DFT results

## Sn₄SbTe₂Se (P2/m), 119Sn Mössbauer spectroscopy
r2SCAN+rVV10 results
mean IS (vs. CaSnO₃ or SnO₂): 3.20 mm/s

## Ca₂Ag₂Sn₃ (Cmcm), 119Sn Mössbauer spectroscopy
DFT-r2SCAN results
mean IS (vs. CaSnO₃ or SnO₂): 1.94 mm/s

## Sn₃Se₃S (P2₁/m), 119Sn Mössbauer spectroscopy
r2SCAN+rVV10 results
mean IS (vs. CaSnO₃ or SnO₂): 2.70 mm/s

## Li13Sn5 (P-3m1), 119Sn Mössbauer spectrum
DFT-r2SCAN results
mean IS (vs. CaSnO₃ or SnO₂): 1.92 mm/s

## MnPt₂Sn₄ (R-3m), 119Sn Mössbauer spectroscopy
DFT-r2SCAN results
mean IS (vs. CaSnO₃ or SnO₂): 1.91 mm/s

## PtCu₂Sn₈ (C2/m), 119Sn Mössbauer spectroscopy
DFT-r2SCAN results
mean IS (vs. CaSnO₃ or SnO₂): 2.24 mm/s

## La₂NiSn₃ (Cm), 119Sn Mössbauer spectroscopy
DFT-r2SCAN results
mean IS (vs. CaSnO₃ or SnO₂): 2.02 mm/s

## Sr₂Rh₄Sn₃Ge (P-4m2), 119Sn Mössbauer spectroscopy
DFT-r2SCAN results
mean IS (vs. CaSnO₃ or SnO₂): 1.74 mm/s

## NiRh₂Sn₄ (R-3m), 119Sn Mössbauer spectroscopy
DFT-r2SCAN results
mean IS (vs. CaSnO₃ or SnO₂): 1.87 mm/s